DFT results

* alpha-Al2O3 (space group R-3c): DD-RSH-CAM calculated E_g^dir − E_g (DD-RSH-CAM) 0.00 eV
* rhombohedral Ca2Pb3O8 (calcium lead oxide) (space group R-3m, #166): DD-RSH-CAM with spin-orbit coupling calculated E_g^dir − E_g (DD-RSH-CAM) 0.00 eV
* orthorhombic Ca3BiI3 (calcium bismuth iodide) (space group Pmmm, #47): DD-RSH-CAM with spin-orbit coupling calculated E_g^dir − E_g (DD-RSH-CAM) 0.03 eV
* Sr2MgH4F2 (space group I4/mmm): DD-RSH-CAM with spin-orbit coupling calculated E_g^dir − E_g (DD-RSH-CAM) 1.74 eV
* monoclinic CNNaO (space group Cm, #8): DD-RSH-CAM calculated E_g^dir − E_g (DD-RSH-CAM) 0.19 eV